Computed values

Task: estimate the r2SCAN meta-GGA result for PtRh3 (C2/m).
Answer: L* 92, colour parameter a* 0.00, CIELAB b* (+ yellow, − blue) 3 and metric chroma C*_ab 3

Q: What does HSE06 hybrid DFT give for HgMoN2 (P6_3mc)?
A: The calculated band gap is 0.0 eV.

Task: estimate the r2SCAN meta-GGA result for townendite (Na8O18Si6Zr).
Answer: in-plane electron effective mass m*_ab 0.57 m₀ and electron effective mass m_e* along the c direction 0.50 m₀

Task: estimate the r2SCAN meta-GGA result for Cl2O2PmSm (P4mm).
Answer: oxygen electric field gradient (V_zz) -0.191 ×10²¹ V/m², asymmetry parameter of the electric field gradient at O 0.70, O quadrupolar coupling constant C_Q (absolute value) 0.118 MHz and max. NQR freq. (O) 0.033 MHz

Q: What does r²SCAN with HSE06 band edges give for Sc2SeS2 (Immm)?
A: The p-type pinning energy E_pin(p) − E_VBM is 0.64 eV and the n-type pinning energy below the conduction band minimum is -0.42 eV.

Q: What does r2SCAN meta-GGA give for Li4MnH6 (Im-3m)?
A: The lithium electric field gradient (V_zz) is -0.36 ×10²¹ V/m², the asymmetry parameter of the electric field gradient at Li is 0.08, the Li quadrupolar coupling constant C_Q (absolute value) is 0.349 MHz, the max. NQR freq. (Li) is 0.175 MHz, the manganese electric field gradient (V_zz) is -9.15 ×10²¹ V/m² and the asymmetry parameter of the electric field gradient at Mn is 0.21.

Task: estimate the r²SCAN+rVV10 result for Co2NiTe6 (P-31m).
Answer: nickel electric field gradient (V_zz) 1.35 ×10²¹ V/m², asymmetry parameter of the electric field gradient at Ni 0.00, Ni quadrupolar coupling constant C_Q (absolute value) 5.30 MHz, max. NQR freq. (Ni) 2.65 MHz, cobalt electric field gradient (V_zz) 2.03 ×10²¹ V/m² and asymmetry parameter of the electric field gradient at Co 0.00

Task: estimate the r²SCAN+rVV10 result for Ba3I2Si (Fddd).
Answer: calculated band gap 0.3 eV